Simulation summary

Au7Cu2 (space group P-31m) by SevenNet-l3i5 (machine-learned potential) => polycrystalline shear modulus in the Voigt-Reuss-Hill approximation 16.28 GPa, polycrystalline Young's modulus (Hill) 46.91 GPa, elastic stiffness constant C11 152.5 GPa, elastic stiffness constant C12 123.7 GPa, elastic stiffness constant C13 116.1 GPa, elastic stiffness constant C33 169.5 GPa
Ti3Cu (space group P4/mmm) by PET-OMAD-S (machine-learned potential) => polycrystalline shear modulus in the Voigt-Reuss-Hill approximation 35.52 GPa, polycrystalline Young's modulus (Hill) 96.41 GPa, elastic stiffness constant C11 151.2 GPa, elastic stiffness constant C12 68.55 GPa, elastic stiffness constant C13 110.2 GPa, elastic stiffness constant C33 154.2 GPa